DFT results

sodium lithium indium telluride (NaLiIn2Te4) [#82] by PBEsol -> volume of the conventional unit cell 563.8 Å³, number of atoms in the cell 16, volume per atom 35.24 Å³